Compound & Space group & Case & Method & Result \\
\hline
CoRu2Ga3 & P4/mmm & Mössbauer signal from 99Ru nuclei & DFT (r2SCAN) & Ru Mössbauer isomer shift with respect to ruthenium metal -0.57 mm/s; quadrupolar coupling constant at the Ru nucleus -0.06 mm/s \\
Ra2YRuO6 & Fm-3m & Mössbauer signal from 99Ru nuclei & DFT (r2SCAN) & Ru Mössbauer isomer shift with respect to ruthenium metal 0.04 mm/s; quadrupolar coupling constant at the Ru nucleus 0.00 mm/s; electric field gradient (EFG) Vzz at ruthenium nuclei 0.031 ×10²¹ V/m²; η of the EFG at Ru 0.00 \\
Pd2RuTe6 & Pnnm & Mössbauer signal from 99Ru nuclei & r2SCAN+rVV10 & Ru Mössbauer isomer shift with respect to ruthenium metal -0.53 mm/s; quadrupolar coupling constant at the Ru nucleus -0.31 mm/s; electric field gradient (EFG) Vzz at ruthenium nuclei -4.00 ×10²¹ V/m²; η of the EFG at Ru 0.10 \\
KRuP & P4/nmm & 99Ru Mössbauer spectrum & r2SCAN+rVV10 & Ru Mössbauer isomer shift with respect to ruthenium metal -0.37 mm/s; quadrupolar coupling constant at the Ru nucleus 0.54 mm/s; electric field gradient (EFG) Vzz at ruthenium nuclei 6.93 ×10²¹ V/m²; η of the EFG at Ru 0.00 \\
C38H30Cl2O2P2Ru & P-1 & Mössbauer signal from 99Ru nuclei & r2SCAN+rVV10 & Ru Mössbauer isomer shift with respect to ruthenium metal -0.28 mm/s; quadrupolar coupling constant at the Ru nucleus 1.12 mm/s; electric field gradient (EFG) Vzz at ruthenium nuclei 14.4 ×10²¹ V/m²; η of the EFG at Ru 0.56 \\
MgRu2B2 & P4/mbm & Mössbauer signal from 99Ru nuclei & DFT (r2SCAN) & Ru Mössbauer isomer shift with respect to ruthenium metal -0.44 mm/s; quadrupolar coupling constant at the Ru nucleus 0.31 mm/s; electric field gradient (EFG) Vzz at ruthenium nuclei 3.96 ×10²¹ V/m²; η of the EFG at Ru 0.09 \\